Simulation summary

Task: estimate the PET-OMAD-S (machine-learned potential) result for ordered Sc<sub>0.125</sub>Ga<sub>0.75</sub>Al<sub>0.125</sub>N (#111).
Answer: VRH shear modulus G 83.65 GPa, Hill Young's modulus E<sub>H</sub> 216.4 GPa, C11 245.5 GPa, C12 139.3 GPa, C13 139.8 GPa and C33 246.2 GPa

Q: What does r2SCAN+rVV10 give for Pd<sub>2</sub>TaSe<sub>3</sub> (#11)?
A: The avg. Bader vol. (Pd) is 17.9 Å^3, the avg. Bader vol. (Ta) is 13.0 Å^3 and the avg. Bader vol. (Se) is 25.7 Å^3.